DFT results

## Si3SnV4W4 in P-43m
DFT (PBE) results
remark: another spin order may be lower
net moment per formula unit: 3.65 μB